Calculated properties

- wurtzite aluminium nitride: the study of doping limits (r²SCAN, against HSE06's band edges) p-type Fermi-level pinning energy above the valence-band maximum 0.23 eV, E$_{CBM}$ − E$_{pin}$ for n-type doping -0.21 eV, min(n-type doping limit below CBM, p-type doping limit above VBM) -0.21 eV
- arsenic anhydride (P4$_1$2$_1$2, tetragonal): the study of doping limits (r²SCAN, against HSE06's band edges) p-type Fermi-level pinning energy above the valence-band maximum 1.49 eV
- ScGeTe3 (R-3): the study of doping limits (r²SCAN+rVV10, against HSE06's band edges) p-type Fermi-level pinning energy above the valence-band maximum 0.04 eV